Formula  Space group  Case  Theory  Result
ilmenite-type manganese metagermanate  R-3, no. 148  (10-11) slab, O termination above Ge  r²SCAN+U  out-of-plane displacement of outer oxygen atoms (positive away from the slab centre) 0.17 angstrom
WO3  Pbcm  (010) surface, ending in O over W  r²SCAN  out-of-plane displacement of outer oxygen atoms (positive away from the slab centre) 0.17 angstrom
GeAs₂Te₄  R-3m, no. 166  (0001) slab, Te termination above As  r²SCAN+rVV10  out-of-plane displacement of outer tellurium atoms (positive away from the slab centre) -0.02 angstrom
Ba7Al13  P-3m1  (10-10) surface, ending in half a plane of Al over Ba2Al3, 2 Al and Ba3Al  r²SCAN  out-of-plane displacement of outer aluminum atoms (positive away from the slab centre) -0.62 angstrom
BaZnSbF  P4/nmm, no. 129  (102) slab, ZnF termination above Sb  r²SCAN  out-of-plane displacement of outer zinc atoms (positive away from the slab centre) -0.41 angstrom; out-of-plane displacement of outer fluorine atoms (positive away from the slab centre) -0.13 angstrom
Sr₂Sb₂O₂S₃  C2/m, no. 12  (001) slab, half a plane of S termination above Sb  r²SCAN  out-of-plane displacement of outer sulfur atoms (positive away from the slab centre) -0.05 angstrom
Cd4BeS5  I-4  (210) surface, ending in S over Cd4BeS3  r²SCAN  out-of-plane displacement of outer sulfur atoms (positive away from the slab centre) 0.06 angstrom
tungsten diselenide  P-6m2, no. 187  (0001) slab, Se termination above W, Se, Se, W, Se and Se  r²SCAN+rVV10  out-of-plane displacement of outer selenium atoms (positive away from the slab centre) 0.00 angstrom
Ti₄P₃  I-43d, no. 220  (100) slab, half a plane of P termination above 2 Ti  r²SCAN  out-of-plane displacement of outer phosphorus atoms (positive away from the slab centre) 0.03 angstrom
Ca₂PdZn₂  Immm, no. 71  (101) slab, half a plane of Zn termination above Ca  r²SCAN  out-of-plane displacement of outer zinc atoms (positive away from the slab centre) -0.26 angstrom
Y₄Mg₂C  Cmmm, no. 65  (010) slab, Mg termination above Y  r²SCAN  out-of-plane displacement of outer magnesium atoms (positive away from the slab centre) -0.28 angstrom
Sr2RuO5  Pnma  (100) surface, ending in 2 O over Sr (out of SrRu), O, Ru (out of SrRu) and SrO  r²SCAN  out-of-plane displacement of outer oxygen atoms (positive away from the slab centre) -0.10 angstrom
Er(OH)₂Cl  P2₁/m, no. 11  (001) slab, Cl termination above H  r²SCAN+rVV10  out-of-plane displacement of outer chlorine atoms (positive away from the slab centre) -0.06 angstrom
Cd₂GeAs₄  Pnma, no. 62  (100) slab, As termination above Cd₂As  r²SCAN  out-of-plane displacement of outer arsenic atoms (positive away from the slab centre) 0.01 angstrom
rock-salt ScN  Fm-3m  (110) surface, ending in ScN over ScN  r²SCAN  out-of-plane displacement of outer scandium atoms (positive away from the slab centre) -0.13 angstrom; out-of-plane displacement of outer nitrogen atoms (positive away from the slab centre) -0.12 angstrom
zircon-type yttrium arsenate  -  (100) slab, O termination above YAsO₂  r²SCAN  out-of-plane displacement of outer oxygen atoms (positive away from the slab centre) -0.02 angstrom
Sc₅Bi₄Te  I4/m, no. 87  (110) slab, half a plane of ScTe termination above ScBi  r²SCAN+rVV10  out-of-plane displacement of outer scandium atoms (positive away from the slab centre) -0.35 angstrom; out-of-plane displacement of outer tellurium atoms (positive away from the slab centre) 0.09 angstrom
SrAs  P-62m, no. 189  (10-10) slab, Sr termination above 2 As, Sr and Sr₂As₂  r²SCAN+rVV10  out-of-plane displacement of outer strontium atoms (positive away from the slab centre) -0.15 angstrom
CaPd4Ag  F-43m  (100) surface, ending in half a plane of Ag over 2 Pd  r²SCAN  out-of-plane displacement of outer silver atoms (positive away from the slab centre) -0.43 angstrom
Gd₂B₄O₉  P-1, no. 2  (010) slab, O termination above Gd  r²SCAN  out-of-plane displacement of outer oxygen atoms (positive away from the slab centre) -0.15 angstrom
STGS  P321, no. 150  (10-10) slab, O termination above Sr  r²SCAN  out-of-plane displacement of outer oxygen atoms (positive away from the slab centre) -0.14 angstrom
melilite-type Ca₂BeSi₂O₇  -  (100) slab, CaO termination above SiO  r²SCAN  out-of-plane displacement of outer oxygen atoms (positive away from the slab centre) 0.18 angstrom; out-of-plane displacement of outer calcium atoms (positive away from the slab centre) -0.07 angstrom
RbHoSe₂  R-3m, no. 166  (10-11) slab, half a plane of Rb termination above Se  r²SCAN+rVV10  out-of-plane displacement of outer rubidium atoms (positive away from the slab centre) 0.24 angstrom
chromium dihydride  I4/mmm, no. 139  (110) slab, half a plane of H termination above Cr  r²SCAN  out-of-plane displacement of outer hydrogen atoms (positive away from the slab centre) -0.13 angstrom
Li₃RhH₆  Pnma, no. 62  (001) slab, H termination above Li, 2 H and Rh  r²SCAN  out-of-plane displacement of outer hydrogen atoms (positive away from the slab centre) 0.15 angstrom
Hf2SnC MAX phase  P63/mmc  (10-10) surface, ending in Sn (out of Hf2Sn) over 2 Hf (out of Hf2Sn) and 2 C  r²SCAN  out-of-plane displacement of outer tin atoms (positive away from the slab centre) 0.06 angstrom
Ta₄MoC₄  I4/m, no. 87  (001) slab, Ta₄MoC₄ termination above Ta₄MoC₄  r²SCAN  out-of-plane displacement of outer tantalum atoms (positive away from the slab centre) -0.12 angstrom; out-of-plane displacement of outer molybdenum atoms (positive away from the slab centre) -0.15 angstrom; out-of-plane displacement of outer carbon atoms (positive away from the slab centre) 0.08 angstrom
α-germanium selenide  -  (100) slab, Ge termination above Se  r²SCAN+rVV10  out-of-plane displacement of outer germanium atoms (positive away from the slab centre) -0.04 angstrom
LuCuO2  R-3m  (01-15) surface, ending in half a plane of LuO2 over Cu  r²SCAN  out-of-plane displacement of outer lutetium atoms (positive away from the slab centre) -0.27 angstrom
BaAu3Ge  P4/nmm  (001) surface, ending in half a plane of Ba over Au  r²SCAN  out-of-plane displacement of outer barium atoms (positive away from the slab centre) -0.49 angstrom
CrSnO₄  Cmmm, no. 65  (100) slab, O termination above CrSnO₂  r²SCAN  out-of-plane displacement of outer oxygen atoms (positive away from the slab centre) 0.08 angstrom
Sr₅In₂Bi₆  Pbam, no. 55  (100) slab, Bi (out of SrBi) termination above Sr (out of SrBi₂), In, Sr, Bi, SrBi, 2 Bi (out of SrBi₂), Sr (out of SrBi) and In  r²SCAN+rVV10  out-of-plane displacement of outer bismuth atoms (positive away from the slab centre) -0.04 angstrom